Simulation summary

Crystal	Symmetry	Theory	Result
Zn4SeS3	Pmm2	r²SCAN+rVV10	cell volume V 160.6 Å³; number of formula units Z 1; volume per atom 20.07 Å³
cubic TaFe$_3$	Fm-3m, no. 225	PBEsol	cell volume V 198.9 Å³; number of formula units Z 4; volume per atom 12.43 Å³
rhombohedral In$_5$N$_4$Sb	R3m, no. 160	MACE-MPA-0 (machine-learned potential)	volume of the conventional unit cell (hexagonal axes) 613.0 Å³; number of formula units Z 3
1T-HfS2	P-3m1	PBE+D3(BJ)	unit cell volume 64.54 Å³; number of atoms in the cell 3